First-principles data

Compound	Symmetry	Theory	ΔH$_f$ [eV per atom]
TlTeO$_4$	No. 166	r²SCAN+rVV10	-0.95
TiLu$_2$O$_5$	No. 63	r2SCAN	-3.64